Calculated properties

## Mn2Pd3CuIn2 (R3m)
r²SCAN results
magnetic moment: 1.10 μB per atom

## monoclinic Al$_{22}$Mg$_{7}$O$_{40}$ (Cm, #8)
r²SCAN results
magnetic moment: 0.00 μB per atom

## monoclinic Ag$_{2}$GeHgSe$_{2}$Te$_{2}$ (C2, #5)
HSE06 results
magnetic moment: 0.00 μB per atom

## tetragonal CoFe$_{4}$Ge (P4/mmm, #123)
r²SCAN results
remark: the magnetic order is undecided
magnetic moment: 2.04 μB per atom